Calculated properties

InSbO4 (space group P21/c), Sn on In's site, in the growth that favours it most | r2SCAN with HSE06 band edges | E_form (EF at midgap): -1.33 eV
tetragonal V8Sn (space group I4/mmm), (101)-oriented surface, film thickness 8.6 Å | DFT-r2SCAN | DOS within ~0.2 eV of EF: 1.059 states/eV per atom